First-principles data

1. HfVSe3Te (space group Cm): r2SCAN+D3(BJ) (remark: another spin order may be lower) total magnetic moment 1.30 μB per formula unit
2. Fe7Ir intermetallic (space group No. 123): HSE12 total magnetic moment 21.90 μB per formula unit
3. dicalcium manganate (Ca2MnO4) (space group No. 139): HSE06 (remark: not the ground state) total magnetic moment 3.00 μB per formula unit
4. Na3Pb5 intermetallic (space group No. 98): r²SCAN total magnetic moment 0.00 μB per formula unit
5. sodium zinc fluoride (Na2ZnF4) (space group No. 13): r²SCAN total magnetic moment 0.00 μB per formula unit
6. Mo3BN5 (space group No. 8): r²SCAN (remark: the magnetic order is undecided) total magnetic moment 0.21 μB per formula unit
7. ZrNH (space group No. 216): r²SCAN total magnetic moment 0.00 μB per formula unit
8. monoclinic lanthanum orthovanadate: r²SCAN total magnetic moment 0.00 μB per formula unit
9. MgTiFe4 intermetallic (space group No. 216): PBEsol+SOC (remark: doubtful) total magnetic moment 5.95 μB per formula unit
10. Cs2SiTe3 (space group C2/m): PBEsol total magnetic moment 0.00 μB per formula unit
11. Mn4FeAl5 intermetallic (space group No. 123): r²SCAN total magnetic moment 0.00 μB per formula unit
12. cadmium indium bismuth oxide (CdIn39Bi39O) (space group No. 6): r2SCAN+rVV10 total magnetic moment 0.00 μB per formula unit
13. sodium cadmium fluoride (NaCdF3) (space group No. 204): r²SCAN total magnetic moment 0.00 μB per formula unit
14. HgCuSBr (space group No. 33): r2SCAN+rVV10 total magnetic moment 0.00 μB per formula unit
15. NaCuHf2Se5 (space group Cmcm): PBE total magnetic moment 0.00 μB per formula unit
16. CrTiHfN3 (space group I4mm): BLYP (remark: another spin order may be lower) total magnetic moment 2.38 μB per formula unit